DFT results

- AsS2 (P-1): r2SCAN+rVV10 EFG Vzz (As) -16.4 ×10²¹ V/m², EFG asymmetry (As) 0.24, modulus of the arsenic nuclear quadrupole coupling e²Qq/h 123 MHz, highest zero-field quadrupole resonance frequency of the As nuclei 62.2 MHz
- amorphous Si3N4, Br on N's site, mean over sites: HSE06 (remark: this method missed its lab check in oxides; a learned potential made the glass; only 2 of 6 sites gave a value) vertical level position in the gap measured from EV, charge change 0 to -1 4.06 eV, vertical transition level (0 → -1), depth below the conduction band minimum -0.03 eV, vertical level position in the gap measured from EV, charge change -1 to 0 1.62 eV, vertical transition level (-1 → 0), depth below the conduction band minimum 2.69 eV
- NbW4Mo5 (P4/mmm): PBEsol average volume per atom 16 Å3/atom
- C26H28O4 (P-1): r2SCAN+rVV10 calculated smallest direct band-gap energy Eg,dir 2.73 eV
- lead diselenide (PbSe2) (Pa-3), electron transport: r2SCAN+SOC (remark: The undoped crystal's own electrons and holes change the coefficient by 10 μV/K or more up to 10¹⁹ per cm³ at 600 K and up to 10²⁰ at 900 K, and the second set's often at heavier doping and lower temperature too. Those values, of which some even have their sign reversed, hang on the gap, and on giving electrons and holes the same relaxation time. r2SCAN usually makes a gap too narrow. HSE06 gives these bands a gap of 0.32 eV) max. power factor/τ (T = 300 K) 26 ×10¹⁰ W/(m K² s), max. power factor/τ (T = 600 K) 39 ×10¹⁰ W/(m K² s), max. power factor/τ (T = 900 K) 43 ×10¹⁰ W/(m K² s)
- ordered TiFeIrGa0.5Al0.5 (P-4m2): r²SCAN stiffness coefficient c11 418 GPa, stiffness coefficient c12 128 GPa, stiffness coefficient c13 150 GPa, stiffness coefficient c33 397 GPa, stiffness coefficient c44 145 GPa, stiffness coefficient c66 124 GPa
- ZrVF6 (Fm-3m): HSE06 calculated smallest direct band-gap energy Eg,dir 3.30 eV
- MoNi8 (I4/mmm): r²SCAN modulus of rigidity 97.8 GPa, modulus of elasticity 258 GPa, Poisson ratio 0.32, calculated density 9.55 g/cm3, bulk modulus −V(∂P/∂V) 234 GPa, universal anisotropy factor AU 1.1